Simulation summary

formula & symmetry & system & functional & remark & result \\
\hline
non-crystalline As$_{37}$S$_{39}$Se$_{24}$ & - & - & r²SCAN+rVV10 & a learned potential made the glass & vibrational entropy at 300 K 4.46 k_B per atom; zero-point energy 33.2 meV/atom \\
MnCr3Te8 & R-3m & - & r²SCAN+rVV10 & - & energy above hull 20 meV/atom; cohesive energy 3.27 eV/atom; states at Fermi level 0.36 per eV per atom; unenhanced Sommerfeld coefficient 10.1 mJ/(mol K²); density 6.38 g/cm³; formation energy with spin-orbit coupling -0.377 eV/atom \\
barium tin phosphide Ba$_3$SnP$_3$ & Pnma, no. 62 & - & r²SCAN+rVV10 & - & energy above hull 38 meV/atom; cohesive energy 4.05 eV/atom; states at Fermi level 0.07 per eV per atom; unenhanced Sommerfeld coefficient 1.19 mJ/(mol K²); density 4.71 g/cm³; formation energy with spin-orbit coupling -1.078 eV/atom \\
Ba-Sn-Bi compound BaSn$_2$Bi$_2$ & I4/mmm, no. 139 & - & r²SCAN+rVV10 & - & energy above hull 95 meV/atom; cohesive energy 3.25 eV/atom; states at Fermi level 0.52 per eV per atom; unenhanced Sommerfeld coefficient 6.15 mJ/(mol K²); density 7.55 g/cm³; formation energy with spin-orbit coupling -0.401 eV/atom \\
Ca3STe2 & P-3m1 & - & PET-OMAD-S (machine-learned potential) & - & entropy at 298.15 K 220.08 J/(mol K) \\
CuSn with Au on 4 of 10 Cu sites & - & - & r2SCAN & - & volume change on forming from the elements -2.15 %; heat of formation -0.120 eV/atom; energy above competing phases -0.0067 eV/atom \\
TaNi3 & Pm-3m & - & PBEsol+DMFT & - & electronic heat capacity coefficient γ 31.800 mJ/(mol K²) \\
In$_2$Ni$_3$Se$_2$ shandite & - & (0001) in-plane biaxial strain of +2% & PBEsol+DMFT & - & electronic heat capacity coefficient γ 10.458 mJ/(mol K²) \\
titanium manganese boride TiMnB & P$\bar{6}$2m, no. 189 & - & r2SCAN & - & energy above hull 45 meV/atom; cohesive energy 5.28 eV/atom; states at Fermi level 0.37 per eV per atom; unenhanced Sommerfeld coefficient 2.64 mJ/(mol K²); density 5.80 g/cm³ \\
Nb-Mn-Ru compound Nb$_2$Mn$_3$Ru & P6$_3$/mmc, no. 194 & - & r2SCAN & - & energy above hull 0.0 meV/atom; cohesive energy 4.96 eV/atom; states at Fermi level 0.81 per eV per atom; unenhanced Sommerfeld coefficient 11.40 mJ/(mol K²); density 8.46 g/cm³ \\
Ni5AuAg2 & Fmm2 & - & PBEsol+DMFT & - & electronic heat capacity coefficient γ 136.00 mJ/(mol K²) \\
Ti-Co-Zn compound Ti$_5$Co$_2$Zn$_4$ & Pbam, no. 55 & - & r2SCAN & - & energy above hull 15 meV/atom; cohesive energy 3.83 eV/atom; states at Fermi level 0.50 per eV per atom; unenhanced Sommerfeld coefficient 12.9 mJ/(mol K²); density 6.47 g/cm³ \\